| compound | space group | system | theory | result |
|---|---|---|---|---|
| ZrPd2Sb | P63/mmc | - | mBEEF | density of states within about 0.4 eV of the Fermi level 0.522 states/eV per atom |
| V₅Fe₆Sn | Immm, No. 71 | - | r²SCAN | field gradient Vzz (Sn) -2.27 ×10²¹ V/m²; field gradient's asymmetry (Sn) 0.00 |
| PtGaSn | F-43m, No. 216 | - | r²SCAN | bulk modulus 118 GPa |
| Y₂MgNi | P4/mmm, No. 123 | - | r²SCAN | states at the Fermi level 0.67 per eV per atom |
| YSb₃O₉ | P2₁/m, No. 11 | calculated at 600 K | r²SCAN | frequency below which heat is carried (50%) 77 cm-1; frequency below which heat is carried (90%) 181 cm-1 |
| MnGaPaO₅ | C2/c, No. 15 | - | r2SCAN+U | energy above hull 275 meV/atom; density 7.65 g/cm³; formation energy with spin-orbit coupling -2.691 eV/atom |
| Ba3Cu2O4F2 | I4/mmm | - | r²SCAN | rms displacement at 298 K (F, c) 0.115 Å; rms displacement at 298 K (F, perpendicular to c) 0.140 Å |
| LuScAl₆ | Fm-3m, No. 225 | - | r²SCAN | magnetic moment 0.00 μB/atom |
| K2NiPbO4 | P2/m | - | GGA-PBEsol | formation energy -1.10 eV/atom |
| MgPb₂SnSe₄ | C2/m, No. 12 | - | HSE | lowest optical phonon at the zone centre (negative if imaginary) 46.26 cm⁻¹ |
| A15 Cr₃Ir | - | - | r²SCAN | interband ε2 (0.5 eV) 82; interband ε2 (0.75 eV) 52; interband ε2 (1 eV) 53; interband ε2 (1.25 eV) 39; interband ε2 (1.5 eV) 41; interband ε2 (2 eV) 34 |
| ScAlO₃ | R-3c, No. 167 | - | r2SCANh | calculated smallest direct gap 5.457 eV |
| BaPtSeO₆ | P312, No. 149 | cell parameters taken from BaPtTeO₆ | GGA-PBEsol | static dielectric constant 12.4 |
| Ac₄N₂Se₂S | C2/m, No. 12 | - | r2SCAN+rVV10 | distance to the next valence band 0.55 eV |
| BaMg₂Ti₂O₇ | Imm2, No. 44 | holes | HSE06 + SOC | highest power factor over relaxation time (300 K) 14 ×10¹⁰ W/(m K² s); highest power factor over relaxation time (600 K) 27 ×10¹⁰ W/(m K² s); highest power factor over relaxation time (900 K) 39 ×10¹⁰ W/(m K² s) |
| Ca₁₂Si₃O₁₆(OH)₄ | P4₂/n, No. 86 | - | GGA-PBEsol | formation energy -2.78 eV/atom |
| kesterite Cu₂ZnSnSe₄ | - | aluminum atom occupying a tin lattice site | r2SCAN with HSE06 band edges | transition level above valence band (0/-1) 0.03 eV; transition level below conduction band (0/-1) 0.75 eV |
| Y₃Mg₂Ir₃Zn | Amm2, No. 38 | - | r²SCAN | resistivity times mean free path along worst axis 23.9 ×10⁻¹⁶ Ω m² |
| YTaN2 | R-3m | - | r2SCAN+SOC | calculated band gap 0.00 eV |
| Ge₂Bi₂S₅ | P-3m1, No. 164 | P-3m1-ordered, unlike-pair fraction 14% | rev-vdW-DF2 | formation energy -0.35 eV/atom |
| MoO₃ | Pc, No. 7 | - | r2SCAN + SOC | undoped conductivity over relaxation time (900 K) 0.00069 ×10¹⁸ per Ω m s |
| Ba₂Be₂PuO₆ | R-3m, No. 166 | - | r2SCAN shifted to the HSE06 gap | refractive index at 589 nm (across c) 1.91; refractive index at 589 nm (along c) 1.96 |
| Hf₃NiGe₃ (113) | C2/m, No. 12 | NSP calculation | r²SCAN | work function 4.45 eV |
| WInO₄ | Cmmm, No. 65 | (001) in-plane biaxial strain of +1% | r²SCAN | density of states within about 0.2 eV of the Fermi level 0.175 states/eV per atom; energy relative to the unstrained cell 2.309 meV/atom; mean in-plane stress, positive in tension 3.081 GPa |